DFT results

[r2SCAN+rVV10] Cr3VZr4Ge4 in C2/m (remark: doubtful: the cells may be in different spin or electronic states, so their differences needn't come from the stated change): cell volume V = 415.1 Å³, number of atoms in the cell = 24, volume per atom = 17.30 Å³
[r²SCAN] Zr3P in Pnma: unit cell volume = 318.9 Å³, number of atoms in the cell = 16
[r2SCAN+rVV10] MoTiSnS5Se in Cm: volume of the conventional unit cell = 371.8 Å³, number of atoms in the cell = 18
[AM05] ScP2S4I in P4/mmm: volume of the conventional unit cell = 193.1 Å³, number of atoms in the cell = 8, volume per atom = 24.14 Å³
[r2SCAN+U+rVV10] Cu2LiCs3Br8 in C2/m: unit cell volume = 934.9 Å³, number of formula units Z = 2, volume per atom = 33.39 Å³
[PBEsol] W10ScY in C2/m: unit cell volume = 395.3 Å³, number of atoms in the cell = 24
[r²SCAN] Ag2PtY3 in P-3m1: cell volume (Z = 1) = 136.4 Å³
[rev-vdW-DF2] Al4PAs2Sb in Pmm2: volume of the unit cell (8 atoms) = 194.6 Å³
[r²SCAN] Fe3MnTa2 in P63/mmc: cell volume (Z = 2) = 162.1 Å³, volume per atom = 13.51 Å³
[PBEsol] GeSi7 in R3m: unit-cell volume (hexagonal axes) = 488.5 Å³, number of atoms in the cell = 24
[r2SCAN+rVV10] Tm3S4 in Cmmm: cell volume V (Z = 2) = 312.6 Å³
[HSE06] Au4MnHf in C2/m: unit-cell volume = 214.8 Å³, number of formula units Z = 2
[PBEsol] TlTi2C MAX phase: unit cell volume = 119.4 Å³, number of atoms in the cell = 8
[PET-OMAD-S (machine-learned potential)] V3Ta4 in P6/mmm: unit-cell volume = 110.6 Å³, number of formula units Z = 1, volume per atom = 15.81 Å³
[SevenNet-0+D3(BJ) (machine-learned potential)] Na2ReF6 in P-3m1: volume of the conventional unit cell (Z = 1) = 116.7 Å³
[r2SCAN+rVV10] Sn2SrSbAs in C2/m: unit cell volume = 597.5 Å³, number of formula units Z = 4
[PBEsol] HfNb3PdIn in P1: conventional cell volume (12 atoms) = 214.5 Å³
[r2SCAN+rVV10] MnCuOSe in P2/c: cell volume V = 268.8 Å³, number of formula units Z = 4
[r2SCAN+D4] HgIBr in P21: volume of the unit cell (Z = 2) = 222.1 Å³
[r²SCAN] Mo13V2 in P-1: unit-cell volume = 229.5 Å³, number of formula units Z = 1
[r2SCAN+rVV10] AlBN2 in P-6m2: unit-cell volume (Z = 1) = 52.15 Å³
[r²SCAN] Sn4Cu8Eu3 in P63mc: cell volume = 566.4 Å³, number of atoms in the cell = 30
[r2SCAN+U] Sr6Mn2Fe2O13 in Cmmm: volume of the unit cell (46 atoms) = 599.8 Å³
[PET-MAD-S 1.6 (machine-learned potential)] ZrTaNbN3 in C2/m: unit cell volume = 270.4 Å³, number of formula units Z = 4